perovskite barium zirconium trisulfide (space group Pnma, no. 62), fluorine incorporated on the sulfur sublattice, 4c position, (x, y, z) = (0.5, 0.25, 0.56), growth chemical potentials minimizing the defect's E_form by r2SCAN+rVV10 with HSE06 band edges → formation energy for E_F in the middle of the band gap -0.47 eV